With r2SCAN meta-GGA, we obtain for Pd2MgAs (Pnma, no. 62) a real relative permittivity (n² − k²) at 633 nm of 3.5 and an imaginary part of the dielectric constant at a wavelength of 633 nm of 14.
Calculations on Zn2SiF8 (C2/m, no. 12) with r2SCAN meta-GGA yield an ε(0) of 8.6.
Calculations on Be2CuAlS4 (I-42m) with DFT (PBEsol) (remark: doubtful) yield a reciprocal of the direction-averaged inverse hole effective mass of 0.686 mₑ.
Calculations on IrCrO4 (Cmmm) with PBEsol+SOC yield a magnetic moment per atom of 0.27 Bohr magnetons per atom.
With r2SCAN meta-GGA, we obtain for V2FePt (P4/mmm) an absolute value of the spin moment μ_S at the Fe site (SOC included) of 1.62 Bohr magnetons.
With r²SCAN+rVV10, we obtain for BiAgSe3 (Cmcm, no. 63) a mean net atomic charge of Ag from Bader analysis of 0.40 e, a mean net atomic charge of Bi from Bader analysis of 1.04 e and a mean net atomic charge of Se from Bader analysis of -0.48 e.
Calculations on Y3P2S (Immm) with r2SCAN meta-GGA yield a shear modulus G of 65.5 GPa, a tensile modulus of 159 GPa, a Poisson's ratio (μ) of 0.21, a ρ_calc of 4.47 g/cm3, an incompressibility K of 93.1 GPa and a universal anisotropy index (5G_V/G_R + K_V/K_R − 6) of 0.49.
With HSE06 hybrid DFT, we obtain for Al on Si's site next to F on O's site in HfSiO4 (I41/amd) (remark: Al_Si–F_O(-2) has rearranged away from the named sites; the host may rearrange around Al_Si–F_O(-2)) a net spin magnetic moment m_s at defect charge -2 of 0 Bohr magnetons.
With r²SCAN+U, we obtain for MoCeBa2O6 (I4/m, no. 87) an average Bader volume of Ba of 23.1 Å^3, an average Bader volume of Ce of 15.0 Å^3, an average Bader volume of Mo of 10.4 Å^3 and an average Bader volume of O of 13.8 Å^3.
With DFT (PBEsol), we obtain for Nowotny–Juza ZnLiN (-1% uniaxial strain along [111]) a lowest zone-centre optic mode frequency (negative when imaginary) of 338.5 cm-1, a mean κ_lat (T = 300 K) of 15.48 W/(m K), an in-plane (⊥ c) lattice thermal conductivity at 300 K of 15.17 W/(m K), a κ_L along the c axis at 300 K of 16.10 W/(m K) and an average lattice thermal conductivity of the isotopically pure crystal at 300 K of 18.32 W/(m K).
With r2SCAN meta-GGA, we obtain for Ir5MgY2B2 (P4/mbm, no. 127) an orbital-resolved DOS at E_F for Y 4d (eV⁻¹ per Y atom) of 0.32, an orbital-resolved DOS at E_F for Ir 5d (eV⁻¹ per Ir atom) of 0.26 and an orbital-resolved DOS at E_F for B 2p (eV⁻¹ per B atom) of 0.16.
With r²SCAN+rVV10, we obtain for InSr3As3 (Pnma, no. 62) a m*_h,b of 0.26 mₑ, a c-axis hole effective mass of 0.89 mₑ and a m*_h,a of 1.2 mₑ.
With r²SCAN+rVV10, we obtain for MgInGaTe4 (I-4) an energy above the convex hull of 0.0 meV/atom, an E_coh of 3.09 eV per atom, a ρ_calc of 5.12 g/cm3 and a spin-orbit-corrected formation energy per atom of -0.584 eV per atom.
With r2SCAN meta-GGA, we obtain for Mg3Ba (Cmcm, no. 63) a B_0 of 23 GPa.
Calculations on WNa3O4Cl (P4/nmm, no. 129) with r2SCAN meta-GGA yield a principal component of the electric field gradient at the chlorine site of -2.06 ×10²¹ V/m², an electric field gradient asymmetry η at the chlorine nucleus of 0.00, an absolute value of eQV_zz/h at the chlorine nucleus of 4.06 MHz and a highest Cl NQR frequency of 2.03 MHz.
Calculations on In3AgHf2 (P4/mmm, no. 123) with r2SCAN meta-GGA yield an imaginary part of the dielectric constant due to interband transitions at 0.5 eV of 41, an imaginary part of the dielectric constant due to interband transitions at 0.75 eV of 33, an imaginary part of the dielectric constant due to interband transitions at 1 eV of 24, an imaginary part of the dielectric constant due to interband transitions at 1.25 eV of 23, an imaginary part of the dielectric constant due to interband transitions at 1.5 eV of 25 and an imaginary part of the dielectric constant due to interband transitions at 2 eV of 24.
Calculations on SnSeO5 (C2/c) with DFT (PBEsol) (remark: doubtful) yield a reciprocal of the direction-averaged inverse hole effective mass of 2.799 mₑ.
Calculations on the (100) surface of GdPtSb (F-43m) (ending in half a plane of Pt over GdSb) with r2SCAN meta-GGA yield a local moment on the gadolinium atoms nearest the surface of 7.00 Bohr magnetons.
With r2SCAN meta-GGA, we obtain for NaMoIn2F6 (Fm-3m) an electron band mass of 0.45 mₑ.
With r2SCAN meta-GGA, we obtain for AuTi4N3 (P63/mmc) a spectral width of the indefinite-permittivity range of 0.00 eV and a mean imaginary part of the interband dielectric function from 800 to 2500 nm of 57.
With a learned potential, quasi-harmonic to first order, on a structure that the potential relaxed and DFT didn't, we obtain for alpha-Pt2Si a mean linear thermal expansivity at 300 K calculated with a machine-learned force field (MLFF) of 7.8 ppm/°C, an average coefficient of linear thermal expansion between 300 and 1000 K from a machine-learned interatomic potential of 8.4 ppm/°C, a MLIP-predicted mode-averaged Gruneisen parameter at T = 300 K of 2.18, a thermal pressure coefficient αK_T at 300 K (MLIP) of 5.43 MPa/K, a linear thermal expansion coefficient along the a axis at 300 K from a machine-learning potential of 3.5 ppm/°C and a linear thermal expansion coefficient along the b axis at 300 K from a machine-learned potential of 3.5 ppm/°C.
Calculations on KMoO6P (Fddd, no. 70) with r2SCAN meta-GGA yield a DOS effective mass m_d* of the conduction band of 6.4 mₑ, a conduction band effective density of states N_c at 300 K of 4e+20 cm^-3, a ΔE to next CB of 0.00 eV, a hole effective mass m_h* of 7.4 mₑ, a hole density-of-states effective mass of 5.2 mₑ and an effective density of states in the valence band at 300 K of 3e+20 cm^-3.
With r2SCAN meta-GGA, we obtain for Ga4CuPdSr2 (Amm2, no. 38) a B_0 of 57 GPa.
With r2SCAN meta-GGA, we obtain for CaMgGe (P4/nmm) an electron band mass of 0.48 mₑ.